Simulation summary

Crystal & Space group & System & Functional & Mean binding energy of H in the voids [eV] & Swelling on filling with H [%] \\
\hline
Ti$_3$VO$_6$ (titanium vanadium oxide) & R-3 & element: H & r2SCAN meta-GGA & -0.56 & 17.5 \\